Ge5Si2C (P3m1) (-0.75% uniaxial strain along [11-20]) was studied in r2SCAN, where its volume equals 19.2 Å³ per atom.
La3Ni2Ga7 intermetallic (R-3m, No. 166) was studied in r2SCAN, where its volume equals 19.0 Å³ per atom.
CrGaGe (P4/nmm) was studied in r2SCAN, where its volume equals 16.0 Å³ per atom.
LiGeO2F (Pm) was studied in r2SCAN, where its volume equals 8.8 Å³ per atom.
MoAg (Pmma) was studied in SevenNet-0 (machine-learned potential), where its volume equals 16.3 Å³ per atom.
Within MACE-MPA-0 (machine-learned potential), Sr2Ag2CoO2Se2 (I4/mmm, No. 139) is found to have a volume of 18.8 Å³ per atom.